formula	symmetry	case	functional	mean density of states in a window of roughly ±0.2 eV centred on EF [states/eV per atom]
intermetallic ZrPd2Cu(100) surface	No. 139	film thickness 5.9 Å	PBEsol	1.097
In2GaP2As	Immm	-	WC	0.540